Simulation summary

Q: What does r2SCAN+rVV10 give for Ba₃Si₂As₄ in C2/c?
A: The elastic stiffness C11 is 81.2 GPa, the elastic stiffness C12 is 38.1 GPa, the elastic stiffness C13 is 16.3 GPa, the elastic stiffness C22 is 80.2 GPa, the elastic stiffness C23 is 13.7 GPa and the elastic stiffness C33 is 92.9 GPa.

Task: estimate the DFT (r2SCAN) result for Zn₂Pd₂MgLa in P3̄m1.
Answer: elastic stiffness C11 147 GPa, elastic stiffness C12 87.7 GPa, elastic stiffness C13 51.0 GPa, elastic stiffness C33 119 GPa, elastic stiffness C44 26.6 GPa and elastic stiffness C14 3.6 GPa

Task: estimate the r2SCAN+U result for Fe₁₅O₁₆ in P1.
Answer: elastic stiffness C11 225 GPa, elastic stiffness C12 115 GPa, elastic stiffness C13 118 GPa, elastic stiffness C22 211 GPa, elastic stiffness C23 116 GPa and elastic stiffness C33 235 GPa

Task: estimate the r2SCAN+rVV10 result for CH₅NTeZn in Pbca.
Answer: elastic stiffness C11 52.5 GPa, elastic stiffness C12 6.2 GPa, elastic stiffness C13 10.0 GPa, elastic stiffness C22 17.6 GPa, elastic stiffness C23 8.6 GPa and elastic stiffness C33 50.5 GPa

Q: What does DFT (r2SCAN) give for Zn₄CuPdLa₂ in Amm2?
A: The elastic stiffness C11 is 95.4 GPa, the elastic stiffness C12 is 80.7 GPa, the elastic stiffness C13 is 41.6 GPa, the elastic stiffness C22 is 124 GPa, the elastic stiffness C23 is 60.9 GPa and the elastic stiffness C33 is 118 GPa.

Q: What does r2SCAN+rVV10 give for Ta₂CrTe₆ in P1̄?
A: The elastic stiffness C24 is -8.4 GPa, the elastic stiffness C25 is 1.2 GPa, the elastic stiffness C26 is -10.2 GPa, the elastic stiffness C34 is -5.7 GPa, the elastic stiffness C35 is -12.4 GPa and the elastic stiffness C36 is 2.7 GPa.

Task: estimate the r2SCAN+rVV10 result for laitakarite (Bi₄Se₃).
Answer: elastic stiffness C11 83.0 GPa, elastic stiffness C12 26.9 GPa, elastic stiffness C13 27.3 GPa, elastic stiffness C33 39.0 GPa, elastic stiffness C44 24.7 GPa and elastic stiffness C14 13.5 GPa

Q: What does DFT (r2SCAN) give for BiMoO4F in C2/m?
A: The elastic stiffness C44 is 9.6 GPa, the elastic stiffness C55 is 28.6 GPa, the elastic stiffness C66 is 0.6 GPa, the elastic stiffness C15 is 16.2 GPa, the elastic stiffness C25 is -0.7 GPa and the elastic stiffness C35 is 9.5 GPa.